Computed values

r²SCAN gives triclinic Bi₂O(SeO₄)₂ (space group P1̄) a unit cell volume (Z = 2) of 385.6 Å³ and a volume per atom of 14.83 Å³.
r²SCAN gives monoclinic rubidium magnesium gold selenide RbMgAuSe₂ (space group P2/c) a unit cell volume of 285.7 Å³ and a number of atoms in the cell of 10.
rev-vdW-DF2 predicts that hexagonal hafnium nickel phosphide HfNiP (space group P6̄m2) has a cell volume (3 atoms) of 42.99 Å³.
r²SCAN+D4 gives SiSe (space group R3m) a volume of the unit cell (hexagonal axes) of 127.3 Å³ and a number of formula units Z of 3.
LDA predicts that CaSrHf2O6 (space group Amm2) has a unit cell volume (20 atoms) of 267.4 Å³ and a volume per atom of 13.37 Å³.
vdW-DF2 predicts that tetragonal Mn2Sb (space group P4/nmm) has a unit-cell volume of 110.8 Å³ and a number of atoms in the cell of 6.
PBE+U predicts that monoclinic ZnMnPO₅ (space group C2/c) has a unit-cell volume of 377.9 Å³ and a number of atoms in the cell of 32.
GGA-PBEsol predicts that rhombohedral GaBAs₂ (space group R3m) has a cell volume V (hexagonal axes, 12 atoms) of 216.0 Å³.
GGA-PBEsol predicts that Ti2TaSi5Ge (space group P1) has a cell volume of 128.1 Å³ and a number of formula units Z of 1.
r²SCAN gives tetragonal NaLiSr₄Co₁₆Al₁₂Si₄ (space group P4mm) a conventional cell volume of 603.1 Å³ and a number of atoms in the cell of 38.
LDA predicts that Pb3Si2C3 (space group Fmm2) has a unit cell volume (Z = 4) of 582.1 Å³.
r²SCAN0 predicts that RbCu2VS4 (space group Ama2) has a cell volume (32 atoms) of 740.2 Å³.
rev-vdW-DF2 gives orthorhombic V₆TeSe₃ (space group Amm2) (remark: doubtful: it relaxed to a cell whose proportions differ from the given one's by over 8%) a unit cell volume (20 atoms) of 344.2 Å³ and a volume per atom of 17.21 Å³.
LAK predicts that ScAlN2 (space group P4/mmm) has a volume of the unit cell of 40.88 Å³ and a number of formula units Z of 1.
r²SCAN predicts that orthorhombic titanium ruthenium silicide TiRuSi (space group Pnma) has a unit cell volume (12 atoms) of 173.0 Å³.
MS0 gives Na3Ba2SrAsSb2 (space group Amm2) a volume of the unit cell (Z = 2) of 590.8 Å³.
r²SCAN predicts that tetragonal magnesium cadmium zinc oxide MgCdZn₂O₄ (space group P4mm) has a unit cell volume (8 atoms) of 108.0 Å³.
GGA-PBEsol predicts that cubic intermetallic MnRhNiGa (space group F4̄3m) has a cell volume V (16 atoms) of 202.2 Å³ and a volume per atom of 12.64 Å³.
PET-MAD-S 1.6 (machine-learned potential) predicts that orthorhombic intermetallic Pt₄Sn (space group Imma) has a unit cell volume (20 atoms) of 328.9 Å³.
optB88-vdW predicts that K2SnP2 (space group Ibam) has a cell volume of 625.8 Å³ and a number of formula units Z of 4.
GGA-PBE gives Ca2NH (space group P-3m1) a volume of the unit cell of 65.86 Å³ and a number of formula units Z of 1.
HSE06 predicts that SrCo3AlGa (space group P63/mmc) (remark: doubtful) has a unit cell volume of 213.4 Å³, a number of formula units Z of 2 and a volume per atom of 17.78 Å³.
PET-OMAD-S+D3(BJ) (machine-learned potential) gives β-BiI a cell volume V (Z = 8) of 571.7 Å³.
r²SCAN gives monoclinic TiSiO₄ (space group Cc) a cell volume (Z = 4) of 492.5 Å³ and a volume per atom of 20.52 Å³.
vdW-DF-C09 gives orthorhombic scandium gallium nitride ScGa₂N₃ (space group Imm2) a unit cell volume (12 atoms) of 150.1 Å³.
r²SCAN predicts that orthorhombic intermetallic TaVFe (space group Imma) has a unit cell volume (Z = 4) of 168.5 Å³.
PET-MAD-S 1.6 (machine-learned potential) gives tetragonal intermetallic Ta₂Pt (space group I4/mcm) a unit cell volume (Z = 4) of 211.9 Å³.
r²SCAN predicts that tetragonal potassium magnesium phosphide KMgP (space group P4/nmm) has a volume of the unit cell of 149.9 Å³ and a number of atoms in the cell of 6.
HSE06 gives orthorhombic intermetallic Ca₂Co₂Cu (space group Immm) (remark: doubtful) a volume of the conventional unit cell (Z = 2) of 212.2 Å³.
r²SCAN predicts that monoclinic Cu₃AsS₂Se₂ (space group C2) has a conventional cell volume of 315.2 Å³ and a number of atoms in the cell of 16.
revPBE gives monoclinic Rb₂Zn₃(SeO₃)₄ (space group P2₁/c) a cell volume (Z = 4) of 1729 Å³ and a volume per atom of 20.58 Å³.
SevenNet-0+D3(BJ) (machine-learned potential) predicts that Ca2ScNbO6 (space group P4/mmm) has a unit cell volume of 130.7 Å³ and a number of formula units Z of 1.